Computed values

Task: estimate the DFT-PBE result for β-diarsenic tritelluride.
Answer: density 5.91 g/cm³, energy above competing phases 11 meV/atom and cohesive energy 2.64 eV/atom
When As2Te3 (C2/m) is measured, the cohesive energy is 2.64 eV per atom (heats of formation). When As2Te3 (monoclinic, C2/m) is measured, the density is 6.25 g/cm³.